We ran HSE06 with r2SCAN's spin-orbit shift on the MoSi$_2$N$_4$/GeBi$_2$Te$_4$ vdW heterojunction and found that its calculated upper sheet's gap is 2.40 eV.